Simulation summary

[r²SCAN+D4] SbNS2F6 (space group C2/m): formation enthalpy = -1.65 eV per atom
[PBE] hexagonal vanadium metal (V) (space group P6/mmm), spin polarisation off: formation enthalpy = 0.11 eV per atom
[r²SCAN] rhombohedral ZnPbF6 (space group R-3): formation enthalpy = -2.29 eV per atom
[PBE] rhombohedral Ta5Ge2C3 (space group R-3m): formation enthalpy = -0.49 eV per atom
[r²SCAN] rhombohedral Ga8Cu9Sr2 (space group R-3m): formation enthalpy = -0.22 eV per atom
[r²SCAN] trigonal UAl2O6 (space group P-31m): formation enthalpy = -3.26 eV per atom
[LDA] rhombohedral ordered Sc0.5Al0.5N (space group R-3m): formation enthalpy = -1.88 eV per atom
[r²SCAN] MgGa2 (space group P63/mmc): formation enthalpy = -0.15 eV per atom [experiment: MgGa2 (phase not stated): formation enthalpy = -34.2 kJ/mol (referred to solid Mg and solid Ga)]
[PBE] Sm2RhCd (space group Fm-3m): formation enthalpy = -0.45 eV per atom
[r²SCAN+rVV10] monoclinic ordered K1.5Na1.5Sb (space group P21/m): formation enthalpy = -0.56 eV per atom
[r²SCAN] tetragonal VRb2CsO4 (space group I-42m): formation enthalpy = -2.31 eV per atom
[PBEsol] rhombohedral Ba2AsCl (space group R-3m): formation enthalpy = -1.73 eV per atom
[r²SCAN] cubic AlTiRh2 (space group Fm-3m): formation enthalpy = -1.06 eV per atom
[r²SCAN] monoclinic MoCaBa3O7 (space group P21): formation enthalpy = -2.80 eV per atom
[optB86b-vdW] Bi2Mg4Te3I2 (space group P-3m1): formation enthalpy = -0.74 eV per atom
[r²SCAN] monoclinic SnLaKSe4 (space group P21): formation enthalpy = -1.39 eV per atom